DFT results

Compound; Space group; System; Method; Result
intermetallic Ti3Pd5; P4/mmm; -; r2SCAN meta-GGA; lowest optical phonon at the zone centre (negative if imaginary) 63.68 cm⁻¹
intermetallic TiRh2; Cmmm; +1% biaxial strain parallel to (001); r2SCAN meta-GGA; lowest optical phonon at the zone centre (negative if imaginary) 99.83 cm⁻¹
intermetallic ScPt2In; Cmcm; -; SevenNet-0 (machine-learned potential); lowest optical phonon at the zone centre (negative if imaginary) 55.68 cm⁻¹
intermetallic CaScZn4; Pmmm; +1% biaxial strain parallel to (001); HSE06 hybrid DFT; lowest optical phonon at the zone centre (negative if imaginary) 82.98 cm⁻¹
LuAlTa2O8; Cmmm; -; DFT (PBEsol); "lowest optical phonon at the zone centre (negative if imaginary) 26.10 cm⁻¹; mean electronic relative permittivity 4.893; long-wavelength refractive index (mean over directions) 2.212"
PbGe8Si3; P3m1; [1-100], [11-20] shear strain component = +1.5%; DFT (PBEsol); lowest optical phonon at the zone centre (negative if imaginary) 29.67 cm⁻¹
Pt3Ni2Au; P4/mmm; at 10 GPa; EAM (force field); lowest optical phonon at the zone centre (negative if imaginary) 61.82 cm⁻¹
In3GaAs3Sb; Pm; -; DFT (PBEsol); lowest optical phonon at the zone centre (negative if imaginary) 30.97 cm⁻¹
niobium diphosphide (NbP2); C2/m; ε_[010] = +1.2%, uniaxial; DFT (PBEsol); lowest optical phonon at the zone centre (negative if imaginary) 163.6 cm⁻¹
intermetallic Na2BaSrBi2; P-4m2; -; r²SCAN+D3(BJ); "lowest optical phonon at the zone centre (negative if imaginary) 44.84 cm⁻¹; mean electronic relative permittivity 6.811; long-wavelength refractive index (mean over directions) 2.610"
HfVTi2N4 (hafnium vanadium titanium nitride); Pmm2; -; PET-MAD-S 1.6 (machine-learned potential); lowest optical phonon at the zone centre (negative if imaginary) 188.2 cm⁻¹
Sr2Fe2OSe2F2; I4/mmm; at a pressure of 4 GPa; DFT (PBEsol); lowest optical phonon at the zone centre (negative if imaginary) 83.04 cm⁻¹